Simulation summary

Compound & Space group & System & Functional & Result \\
\hline
CaBiO$_{3}$ & R-3, no. 148 & - & r²SCAN & hole mass (harmonic mean over directions) 1.345 m_e; median energy of the optical transitions 5.255 eV \\
tetragonal palladous oxide & P4$_{2}$/mmc, no. 131 & - & r2SCAN, with independent particles & film's extinction coefficient k at 248 nm 0.81; film's refractive index n at 248 nm 2.27 \\
CsCl-type FeCo & - & - & GGA-PBEsol & electron phonon coupling lambda (carriers by spin, minority) 0.66; transport electron phonon coupling (carriers by spin, minority) 0.67 \\
SrPtSb2 & Cmcm & - & r2SCAN+rVV10 & interband ε2 (0.5 eV) 64; interband ε2 (0.75 eV) 35; interband ε2 (1 eV) 22; interband ε2 (1.25 eV) 15; interband ε2 (1.5 eV) 14; interband ε2 (2 eV) 12 \\
Cu4Au4Ga & I4/mmm & - & r²SCAN & field gradient Vzz (Cu) 0.10 ×10²¹ V/m²; quadrupole coupling size (Cu) 0.513 MHz; highest NQR line (Cu) 0.260 MHz; field gradient Vzz (Ga) -0.79 ×10²¹ V/m²; field gradient's asymmetry (Ga) 0.00 \\
Hg$_{3}$BeS$_{4}$ & I-42m, no. 121 & - & r²SCAN & gap slope with pressure 33.2 meV/GPa; calculated gap slope with log volume -2.22 eV; calculated least direct gap slope with log volume -2.22 eV; hydrostatic bulk modulus 67.0 GPa \\
TiVRuAl & F-43m, no. 216 & - & r²SCAN & wavelength (dip in reflectance) 600 nm; reflectance (dip in reflectance) 47 % \\
LiAc$_{4}$CuO$_{8}$ & Cmmm, no. 65 & - & r²SCAN & mean Bader basin volume (Li) 4.2 Å³; mean Bader basin volume (Cu) 11.9 Å³; mean Bader basin volume (Ac) 21.5 Å³; mean Bader basin volume (O) 15.1 Å³ \\
PdTl$_{2}$Br$_{2}$Cl$_{4}$ & I4/mmm, no. 139 & - & r²SCAN & mean electron mass 0.53 m_e \\
trigonal silica(10-10)/orthorhombic iron diarsenide (010) & - & - & r2SCAN+rVV10 & shortest distance across 1.99 Å \\
RbTbSe$_{2}$ & R-3m, no. 166 & - & r2SCAN+rVV10 & distance to the next valence band 0.00 eV \\
KGdP$_{4}$O$_{12}$ & C2/c, no. 15 & T = 300 K & r²SCAN & frequency below which heat is carried (50%) 57 cm-1; frequency below which heat is carried (90%) 448 cm-1 \\
2H-stannic sulfide & P-3m1, no. 164 & - & derived from AMSET without the carriers' screening of phonons (r2SCAN's bands fitted to HSE06's, with spin-orbit coupling), and from the phonons' Boltzmann equation (r2SCAN+rVV10) & peak figure of merit with electrons at 600 K for the lattice scaled from 300 K 0.167 \\
silver gallium germanium sulfide & I-4, no. 82 & - & r²SCAN & electronic permittivity 5.75; ionic permittivity 2.80; refractive index 2.40; birefringence 0.001; reflectance below the gap 0.169; electronic polarisability 23.3 Å³ per formula unit \\
Li2PaSn3Se6 & C2/m & - & r2SCAN+rVV10 & mean Bader charge (Li) 0.91 e; mean Bader charge (Pa) 2.03 e; mean Bader charge (Sn) 0.97 e; mean Bader charge (Se) -1.13 e \\
La$_{2}$MoO$_{6}$ & I-42m, no. 121 & positive charge carriers (holes) & HSE06 + SOC & Seebeck coefficient at 900 K (doping 1e+18 per cm³) 835 μV/K; Seebeck coefficient at 900 K (doping 1e+19 per cm³) 636 μV/K; Seebeck coefficient at 900 K (doping 1e+20 per cm³) 438 μV/K; Seebeck coefficient at 900 K (doping 1e+21 per cm³) 238 μV/K \\